| crystal | space group | method | vib. entropy (50 K) [J/(mol K)] | vib. entropy (100 K) [J/(mol K)] | vib. entropy (200 K) [J/(mol K)] | vib. entropy (298 K) [J/(mol K)] | vib. entropy (600 K) [J/(mol K)] | vib. entropy (1000 K) [J/(mol K)] |
|---|---|---|---|---|---|---|---|---|
| digallium pentatelluride (Ga2Te5) | I4/m, tetragonal | r2SCAN+rVV10 | 55.3 | 133.0 | 238.0 | 304.5 | 424.2 | 513.1 |
| CaF6MgNi | P-31c, trigonal | r2SCAN+U | 10.8 | 45.9 | 127.8 | 197.1 | 340.2 | 450.9 |